First-principles data

Formula	Symmetry	System	Theory	Remark	Result
CaSbTe$_2$F	P4/nmm	-	r2SCAN+rVV10	-	volume 26.7 Å³/atom
ZnCdTe$_2$	R3m	T = 300 K	r2SCAN+rVV10	-	frequency below which heat is carried (50%) 32 cm-1; frequency below which heat is carried (90%) 73 cm-1
Y2HfN3	P-3m1	-	BEEF-vdW	doubtful: it includes the strain energy of another functional's geometry	formation energy -1.74 eV/atom
CdCuAgGeSe$_4$	I$\bar{4}$	silver-on-cadmium antisite	r2SCAN+rVV10 with HSE06 band edges	-	transition level above valence band (0/-1) 0.05 eV; transition level below conduction band (0/-1) 0.76 eV